Calculated properties

ScPt(110) [Pm3̄m] grown on SrSnO₃(001) [Pnma] | r²SCAN+rVV10 | shortest distance across: 1.91 Å | interface dipole: -0.374 eV
Cu(110) [Fm3̄m] grown on IrF₃(011̄2) [R3̄c], coincidence cell 3 | r²SCAN+rVV10 | shortest distance across: 2.02 Å | interface dipole: -2.90 eV